First-principles data

- Ni₂AsSb in P-6m2, #187: PBEsol+SOC conventional cell volume 61.57 Å³, number of formula units Z 1
- Bi3Ge5PoO15(BO3) in P1: r2SCANh conventional cell volume 412.4 Å³, number of formula units Z 1, volume per atom 14.73 Å³
- LaCu₂Zn₃ in P6/mmm, #191: GGA-PBEsol conventional cell volume (Z = 1) 98.38 Å³
- Mn₄Fe₈Ge₃Si in C2/m, #12: r²SCAN conventional cell volume (32 atoms) 371.2 Å³, volume per atom 11.60 Å³
- In in P63/mmc: MACE-MPA-0 (machine-learned potential) conventional cell volume (4 atoms) 109.2 Å³, volume per atom 27.31 Å³
- WAg₂Co in Cmcm, #63: MACE-MPA-0 (machine-learned potential) conventional cell volume 247.8 Å³, number of atoms in the cell 16, volume per atom 15.48 Å³
- Li₂Cd₃PbBi₄ in P4/mmm, #123: r²SCAN conventional cell volume 266.0 Å³, number of formula units Z 1
- GaBN2 in P-4m2: PBEsol+D4 conventional cell volume 33.09 Å³, number of formula units Z 1, volume per atom 8.274 Å³
- w-BN in P63mc: GGA-PBE conventional cell volume 24.08 Å³, number of formula units Z 2, volume per atom 6.019 Å³
- Nb2Co2In in P4/mbm: r2SCAN+rVV10 conventional cell volume 150.3 Å³, number of formula units Z 2
- YAu2Sn in I4/mmm: GGA-PBEsol conventional cell volume (Z = 2) 166.7 Å³
- MgAg3B in P63/mmc: PET-OMAD-S (machine-learned potential) conventional cell volume 153.0 Å³, number of formula units Z 2
- PbAtI in Cm, #8: rVV10 conventional cell volume (Z = 8) 1056 Å³
- Mg3HgTe4 in P-43m: r²SCAN conventional cell volume 273.2 Å³, number of atoms in the cell 8
- Y₈C₃N in R-3m, #166: rev-vdW-DF2 conventional cell volume (hexagonal axes, 36 atoms) 792.0 Å³, volume per atom 22.00 Å³
- 1T-TaS₂: DFT-LDA conventional cell volume (Z = 1) 53.96 Å³